Calculated properties

[r2SCAN meta-GGA] Os3As2P4 (space group P2/m): cell volume (Z = 2) = 279.5 Å³
[SevenNet-0+D3(BJ) (machine-learned potential)] AuTeI (space group P2_1/c) (remark: doubtful: it relaxed to a cell whose proportions differ from the given one's by over 8%): volume of the unit cell = 362.3 Å³, number of atoms in the cell = 12
[HSE06 hybrid DFT] Ti2IrAl2 (space group P-1): cell volume (Z = 1) = 76.14 Å³
[rMS-RPBEl] ZnIn2HfO6 (space group R3): unit-cell volume (hexagonal axes) = 375.8 Å³, number of formula units Z = 3